Simulation summary

crystal; space group; case; experimental value; functional; result
HgSb2O6; No. 162; -; -; HSE; calculated band gap 2.2 eV
VCrB8 (vanadium chromium boride); No. 10; -; -; r²SCAN; "mass density 4.17 g/cm^3; E_coh per atom 6.06 eV atom⁻¹; D(EF) 0.213 per eV per atom"
ordered Cd0.25Hg0.75S; No. 215; -; -; GGA-PBEsol; "mass density 6.899 g/cm^3; avg. NN distance rNN 2.537 angstrom; lattice parameter along the a axis 5.875 angstrom; mean bond length at the Hg site for 4-fold coordination 2.549 angstrom; mean bond length at the Cd site for 4-fold coordination 2.530 angstrom"
In2AlPSb2; No. 119; -; -; PET-OMat-S (machine-learned potential); "arithmetic mean of the Voigt and Reuss shear moduli 24.32 GPa; E_VRH 62.40 GPa; elastic stiffness constant C11 88.18 GPa; elastic stiffness constant C12 20.12 GPa; elastic stiffness constant C13 36.53 GPa; elastic stiffness constant C33 68.71 GPa"
purple plague (AuAl2); -; -; -; optB88-vdW; lowest zone-center optical phonon frequency (negative if imaginary) 207.8 cm-1
Ag; No. 225; at 3 GPa; Ag (Fm-3m) at ambient pressure: electron–phonon coupling constant 0.13 (recommended thermodynamic lambda); r²SCAN; "total EPC strength λ 0.125; electron mean free path at 300 K 55.04 nm"
c-BN; -; -3% biaxial strain in the (110) plane, other dimensions held; -; GGA-PBE; conduction-band effective mass 0.38 m0
BaTeF6; No. 6; -; -; r²SCAN; "rigidity modulus 10.6 GPa; Young's modulus (Y) 29 GPa"